DFT results

compound  symmetry  system  theory  remark  result
monoclinic Cd4SSeTe2  C2/m  -  PBEsol  -  mean atomic volume 23.8 Å³/atom
rhombohedral BiInO3(11-20) surface  R3c  11.7 Å film  HSE06  -  surface EA 3.11 eV
NbNi8  I4/mmm  -  r2SCAN  -  CIE L* 85; CIELAB a* 1; colour coordinate b* -1; C* (CIELAB color) 1
orthorhombic Ca3PtCu  Pmmn  -  r2SCAN  -  elastic stiffness C11 72.3 GPa; elastic stiffness C12 37.2 GPa; elastic stiffness C13 34.9 GPa; elastic stiffness C22 51.1 GPa; elastic stiffness C23 10.0 GPa; elastic stiffness C33 70.1 GPa
orthorhombic SrSc2O4  Pnma  v_{O} defect, site 4c at 0.07 0.25 0.57  r²SCAN with HSE06 band edges  further charges may be stable  (+/2+) charge transition level above the VBM 3.06 eV; (+/2+) charge transition level below the CBM 2.09 eV; (0/+) charge transition level above the VBM 4.07 eV; (0/+) charge transition level below the CBM 1.08 eV
tetragonal V4WMn5  P4/mmm  -  r2SCAN  -  principal EFG component V_zz at the W site 4.54 ×10²¹ V/m²; η_Q(W) 0.00
theta-Al2O3  -  Ga_{Al}–v_{Al} pair  HSE06  -  (0/+) charge transition level above the VBM 0.34 eV; (0/+) charge transition level below the CBM 6.22 eV; (-/0) charge transition level above the VBM 1.16 eV; (-/0) charge transition level below the CBM 5.41 eV; (2-/-) charge transition level above the VBM 1.57 eV; (2-/-) charge transition level below the CBM 5.00 eV
orthorhombic InAsS3  Cmc21  -  a fit to the RPA's screening (on r²SCAN's bands)  -  inverse screening radius 1.26 Å⁻¹
Bi6HfO8(PO4)2  C2  holes  HSE06+SOC  -  S (300 K, doping 1e+18 cm⁻³) 686 uV/K; S (300 K, doping 1e+19 cm⁻³) 489 uV/K; S (300 K, doping 1e+20 cm⁻³) 294 uV/K; S (300 K, doping 1e+21 cm⁻³) 116 uV/K
tetragonal Fe6GaSi  P4/mmm  -  r2SCAN  -  imaginary part of the interband dielectric function at 0.5 eV 50; imaginary part of the interband dielectric function at 0.75 eV 34; imaginary part of the interband dielectric function at 1 eV 45; imaginary part of the interband dielectric function at 1.25 eV 40; imaginary part of the interband dielectric function at 1.5 eV 35; imaginary part of the interband dielectric function at 2 eV 28
monoclinic Fe2P5O15  Pc  -  r²SCAN+U  -  E above hull 28 meV per atom; density 3.10 g/cm³
monoclinic Y2SnS4  C2/m  -  r²SCAN+rVV10 shifted to the HSE06 gap  -  refractive index n for 589 nm light polarised at 20° to the c axis 2.91; refractive index at 589 nm for light polarized along b 2.97; n(589 nm) at 45° from the a axis 3.36